PBE+D3(BJ) gives trigonal NbWS2Se2 (P3m1) a conventional cell volume of 115.4 Å³ and a number of atoms in the cell of 6.